BaCdS2 in Pnma, #62 was studied in PBEsol, with the gap widened to HSE06's, where its optical dielectric constant ε∞ with the gap opened to match HSE06 equals 5.4 and its ε_static (Eg widened to the HSE06 value) equals 65.6.
Within PBEsol, with the gap widened to HSE06's, wurtzite gallium mononitride (carriers: electrons) is found to have an optical dielectric constant ε∞ with the gap opened to match HSE06 of 5.2 and an ε_static (Eg widened to the HSE06 value) of 9.8.
Within PBEsol, with the gap widened to HSE06's, ZnIn2SnO6 in R3 is found to have an optical dielectric constant ε∞ with the gap opened to match HSE06 of 4.2 and an ε_static (Eg widened to the HSE06 value) of 14.0.